Simulation summary

* Y2(CO3)3 [I213], interstitial Li, in the growth that favours it most: r²SCAN with HSE06 band edges (remark: further charges may be stable) energy of formation for net charge +1 with the electron chemical potential at the VBM -3.08 eV, energy of formation for net charge 0 with the electron chemical potential at the VBM 2.80 eV
* orthorhombic BaSiO₃, Ba vacancy (V(Ba)): r²SCAN with HSE06 band edges (remark: further charges may be stable) no-phonon line energy for electron trapping by the defect in charge state -1 4.43 eV, reorganization energy for electron capture by the q = -1 defect 1.44 eV, mean phonon energy Eph for capture of an electron by the -1 charge state 71 meV, classical CC-diagram barrier to nonradiative electron trapping by a defect of charge -1 1.55 eV, luminescence band maximum for radiative capture of an electron by the defect with charge -1 2.99 eV, FWHM at room temperature of the luminescence from electron capture by a centre of charge -1 0.80 eV
* La₂Fe₂Sn₂C [C2/m]: r2SCAN magnitude of ms(Fe) with SOC 2.20 μB
* Mg₃Zn₈Sn [P3m1]: HSE06 DOS within ~0.4 eV of EF 0.244 states/eV per atom
* Mn₂FeNi₂CoAl₂ [P4̄m2]: PET-OMat-S (machine-learned potential) G_Hill 85.07 GPa, Young's modulus (Voigt–Reuss–Hill average) 220.0 GPa, second-order elastic constant C11 326.5 GPa, second-order elastic constant C12 56.60 GPa, second-order elastic constant C13 148.6 GPa, second-order elastic constant C33 233.5 GPa
* N in place of Ge or Si at the interface of C49-TiSi2(010) on Si0.5Ge0.5(001), 1.62×10¹⁴ per cm²: r2SCAN (remark: another sort of site lies lower; an idealized interface; this method failed its lab check) barrier height for electrons (ΦB,n) 0.37 eV, SBH for holes 0.22 eV
* Ca5Nb4O15 [P-3m1]: r2SCAN V/N 12.7 Å³/atom
* Sr₂SbH [P4/nmm]: Kwant, on bands from HSE06 with spin-orbit coupling (remark: or less, for an indirect gap, without phonons) tunnel diode peak current density JP -6 log₁₀ of A/cm²
* Rh₂PdIn₃ [P4/mmm]: r2SCAN C11 205 GPa, C12 127 GPa, C13 145 GPa, C33 176 GPa, C44 76.6 GPa, C66 67.2 GPa
* melilite-type Er₂Be₂GeO₇: r2SCAN (n³r)_max 0.61 pm/V, maximum electro-optic figure of merit n³r/ε (ε along the field) 0.05 pm/V
* WCrAl [Pnma]: r2SCAN magnitude of ms(W) with SOC 0.49 μB, magnitude of ms(Cr) with SOC 1.70 μB
* TiIr₅ [Cmmm]: r2SCAN heat of formation -0.49 eV atom⁻¹
* Hg₃HfTe₂F₆ [P3̄m1]: r²SCAN+rVV10 electron occupation of the 5p subshell per tellurium atom 4.3, occupied Te 5p band centre relative to the VBM -1.44 eV, electron occupation of the 2p subshell per fluorine atom 5.6, occupied F 2p band centre relative to the VBM -2.50 eV
* NbS₂H [R3m], two-dimensional (2D) nanosheet, 1 ML: r²SCAN+D3(BJ) energy of cleavage 0.42 J m⁻²
* BaPd₈As₄ [I4/m]: r2SCAN main component Vzz of the EFG tensor at Ba 8.11 ×10²¹ V/m², EFG asymmetry (Ba) 0.00, Ba quadrupolar coupling magnitude 46.3 MHz, highest ν_NQR(Ba) 23.1 MHz, main component Vzz of the EFG tensor at As -5.85 ×10²¹ V/m², EFG asymmetry (As) 0.54
* MgV₂O₄ [P1]: r²SCAN+U shifted to the HSE06 gap refractive index at 589 nm in a direction 50° from the a axis 2.13, index of refraction at 589 nm for light polarized 30° from the c-axis 2.16, real part of the refractive index at 589 nm with the electric field 34° off the b axis 2.23